Computed values

Crystal  Space group  Functional  Remark  Total spin moment [μB/formula unit]
stannite-type Cu$_{2}$MnSnSe$_{4}$  -  GGA-PBE  other calculations of this phase find no net moment  4.81
FeNiB$_{2}$  Amm2  r2SCAN+rVV10  other calculations of this phase find no net moment  1.44
Ag$_{2}$InAlO$_{4}$  P$\bar{3}$m1  HSE  -  0.00
MnCo4Ni11Al4  P4/mmm  GGA-PBE  another spin order may be lower  4.32